At the r²SCAN level, the (001) surface of Al2Si2O7 in C2/c (ending in Al over 2 O, from the bulk band edges) shows a valence band maximum below the vacuum level of 6.97 eV.
At the r2SCAN+rVV10 level, the (010) surface of In4As3P in Pmm2 (ending in InP over InAs, from the bulk band edges) shows a valence band maximum below the vacuum level of 5.16 eV.
According to HISS, Bi$_2$ScS$_4$Cl(010) in C2/m, No. 12 (film 9.8 angstroms in thickness) has a valence band maximum below the vacuum level of 6.63 eV.
According to HSE, SnPbTe$_2$(10$\bar{1}$1) in R$\bar{3}$m, No. 166 (a half-occupied layer of Pb termination above Te, from the bulk band edges) has a valence band maximum below the vacuum level of 4.29 eV.